Computed values

compound & space group & system & functional & remark & formation energy with Fermi level in mid gap [eV] \\
\hline
orthorhombic silicon(IV) selenide & Ibam, orthorhombic & point defect N_Se, defect formation energy minimized over growth conditions & r²SCAN+rVV10 with HSE06 band edges & further charges may be stable & 2.32 \\
Ge2S3 & Pnma, orthorhombic & point defect O_S, 4c site at fractional coordinates (0.27, 0.25, 0.71), growth optimized for forming this defect & r²SCAN+rVV10 with HSE06 band edges & - & 0.62 \\
Cu6SnWSe8 & F-43m & Nb on W's site, in the growth that favours it most & r²SCAN with HSE06 band edges & - & 0.44 \\
AsO2 (arsenic dioxide) & Pnma, orthorhombic & point defect F_O, 4c site at fractional coordinates (0.41, 0.25, 0.44), growth optimized for forming this defect & r²SCAN+rVV10 with HSE06 band edges & further charges may be stable & 0.91 \\
VMgCuO4 & Cmcm, orthorhombic & point defect v_Mg, defect formation energy minimized over growth conditions & r²SCAN with HSE06 band edges & further charges may be stable & 0.66 \\
scheelite-type ScVO4 & I41/a & Zr on Sc's site, in the growth that favours it most & r²SCAN with HSE06 band edges & further charges may be stable & -0.81 \\
ordered Cd0.75Zn0.25Te & P-43m, cubic & point defect Te_Zn, defect formation energy minimized over growth conditions & r²SCAN+rVV10 with HSE06 band edges & - & 1.49 \\
BaTe2O6 & Cmcm, orthorhombic & point defect V_O, lattice site 16h, frac. coords 0.24 0.11 0.04, in the growth limit where the defect forms most readily & r²SCAN with HSE06 band edges & further charges may be stable & 0.86 \\
Ti4Ag2O9 & C2/m, monoclinic & point defect F_O, chemical potentials from equilibrium with the compound's decomposition products, position 4i, (x, y, z) = (0.48, 0, 0.14) & r²SCAN with HSE06 band edges & further charges may be stable & 0.85 \\
C12H16CaK2N12O16 & C2/m, monoclinic & point defect V_N, Wyckoff 4g, x = 0, y = 0.15, z = 0, equilibrium with the decomposition phases & r²SCAN+rVV10 with HSE06 band edges & further charges may be stable & 1.95 \\
C15H12Br2N2O3 & Cc, monoclinic & point defect V_O, 4a site (0.46, 0.21, 0.63), in equilibrium with the host's decomposition products & r²SCAN+rVV10 with HSE06 band edges & Its formation energy is below zero at every Fermi level, so either the crystal takes up this defect in bulk, or a competing phase that would limit it isn't listed & -0.31 \\
TlSbP2S6 & P21, monoclinic & point defect Cl_S, 2a site (0.33, 0.42, 0.0), most favorable growth conditions for the defect & r²SCAN+rVV10 with HSE06 band edges & - & 0.67 \\